PET-OMAD-S (machine-learned potential) gives LuZr2B6 (space group R-3m) a mean linear expansion coefficient α at 300 K of 10.58 ppm/°C, a Grüneisen γ(300 K) of 2.635, a heat capacity Cp at 300 K of 156.69 J/(mol K) and a standard entropy at 298.15 K of 129.96 J/(mol K). PBEsol predicts that rock-salt zirconium nitride (ZrN) has a mean linear expansion coefficient α at 300 K of 6.100 ppm/°C, a Grüneisen γ(300 K) of 1.777, a heat capacity Cp at 300 K of 39.96 J/(mol K) and a standard entropy at 298.15 K of 37.50 J/(mol K). Experimentally, it has a linear thermal expansion coefficient of 7.2 10⁻⁶/K (B1 (NaCl)), a heat capacity of 40.44 J/(mol K) (298.15 K) and a standard entropy of 9.29 cal/(mol K) (298 K, S298 - S0, without zero-point entropy). PET-OMAD-S (machine-learned potential) gives B2 ScCu (space group Pm-3m) a mean linear expansion coefficient α at 300 K of 13.72 ppm/°C, a Grüneisen γ(300 K) of 1.554, a heat capacity Cp at 300 K of 48.56 J/(mol K) and a standard entropy at 298.15 K of 74.00 J/(mol K). PET-OMAD-S (machine-learned potential) predicts that ordered Mg0.5Zn0.5Te (space group P-4m2) has a mean linear expansion coefficient α at 300 K of 7.740 ppm/°C, a Grüneisen γ(300 K) of 0.739, a heat capacity Cp at 300 K of 47.74 J/(mol K) and a standard entropy at 298.15 K of 80.14 J/(mol K).